At the r²SCAN shifted to the HSE06 gap level, RaLu2F8 [C2/m] shows a direct absorption edge (α = 1 μm⁻¹) of 9.57 eV, a calculated E_onset − Eg of 0.37 eV, a direct absorption edge (α = 10 μm⁻¹) of 10.25 eV, a direct-transition absorption coefficient α(589 nm) of 0.00 per μm and an ideal solar conversion efficiency of a 0.5 micron thick PV cell without phonon-assisted absorption of 0.0 %.
At the r2SCAN level, the (010) surface of LaPdAs2 [Cmcm] (ending in As over La) shows a surface energy of 0.87 J/m².
At the HSE06 level, Bi8Ti4O21 [C2] shows a calculated Eg of 2.77 eV.
At the r²SCAN+rVV10 shifted to the HSE06 gap level, BaHI [P4/nmm] shows a refractive index at 589 nm (E ⊥ c) of 2.12 and a refractive index nc at 589 nm of 2.13.